With r²SCAN, we obtain for the (010) monoclinic HfNi2Ti surface [P2_1/m, monoclinic] (7.9 Å thin film) a surface energy of 2.3 J/m².